When HfGe11S24 in P2 is calculated with r²SCAN+rVV10, the unit cell volume (36 atoms) is 855.0 Å³.

When La2AsSe in R-3m is calculated with r²SCAN+rVV10, the volume of the conventional unit cell (hexagonal axes) is 345.5 Å³ and the number of formula units Z is 3.

When ZrFeCo in Imma is calculated with DFT (r2SCAN), the conventional cell volume is 173.4 Å³ and the number of atoms in the cell is 12.

When La2AsTe in R-3m is calculated with SG4, the volume of the conventional unit cell (hexagonal axes) is 363.9 Å³ and the number of formula units Z is 3.

When BaAs in P-6m2 is calculated with DFT (r2SCAN), the cell volume (4 atoms) is 146.3 Å³.

We ran DFT (r2SCAN) on Mg6Cd3Tl in P21/m and found that its cell volume V is 433.2 Å³ and its number of formula units Z is 2.

We ran DFT (r2SCAN) on LaRh2Ge2 in I4/mmm and found that its unit cell volume is 186.8 Å³ and its number of formula units Z is 2.

When TiIrCo2Si4 in Pm is calculated with PW91, the cell volume V is 102.4 Å³ and the number of formula units Z is 1.

We ran PET-MAD-S 1.6 (machine-learned potential) on Ta4Rh in I4/m and found that its unit cell volume is 170.7 Å³ and its number of atoms in the cell is 10.

When Ta3NbNi4Si4 in Pm is calculated with DFT (r2SCAN), the cell volume V is 159.4 Å³ and the number of formula units Z is 1.

When Sc2NiSi2 in C2/m is calculated with r²SCAN+rVV10, the conventional cell volume is 320.0 Å³ and the number of formula units Z is 4.

When Zr2VSi in P42/n is calculated with DFT (r2SCAN), the unit cell volume is 607.0 Å³ and the number of formula units Z is 8.

When Lu2Si2O7 in C2/m is calculated with hybrid DFT (HSE06), the cell volume (22 atoms) is 277.6 Å³ and the volume per atom is 12.62 Å³.

We ran DFT (r2SCAN) on SrV4N4 in I4/m and found that its unit cell volume is 199.4 Å³ and its number of atoms in the cell is 18.

When Na2La2AlV2O10 in I4/mmm is calculated with DFT (r2SCAN), the unit cell volume is 387.6 Å³ and the number of formula units Z is 2.

We ran DFT-PBEsol on zinc-blende Si0.5Sn0.5 and found that its cell volume (8 atoms) is 215.3 Å³.

We ran DFT-PBEsol on In2BP2As in I-4m2 and found that its unit cell volume is 250.0 Å³ and its number of atoms in the cell is 12.

When YbBr2 in Pnnm is calculated with DFT (r2SCAN), the cell volume V is 196.9 Å³, the number of atoms in the cell is 6 and the volume per atom is 32.82 Å³.

When rock-salt lead telluride is calculated with HSEsol, the conventional cell volume is 267.2 Å³ and the number of formula units Z is 4.

When BaTa3Zn5 in P6mm is calculated with DFT (r2SCAN), the unit cell volume is 1189 Å³, the number of atoms in the cell is 63 and the volume per atom is 18.87 Å³.

When Ga3Al3P5As in Pmm2 is calculated with GFN1-xTB (tight binding), the cell volume is 264.0 Å³ and the number of formula units Z is 1.

When CaThAl4 in P6/mmm is calculated with DFT (r2SCAN), the volume of the conventional unit cell (6 atoms) is 145.7 Å³ and the volume per atom is 24.28 Å³.

When Nb3Fe7CoAl in P3m1 is calculated with DFT (r2SCAN), the unit-cell volume (Z = 1) is 160.2 Å³.

We ran DFT-PBEsol on yttrium orthoaluminate in R-3c and found that its volume of the conventional unit cell (hexagonal axes) is 302.7 Å³ and its number of atoms in the cell is 30.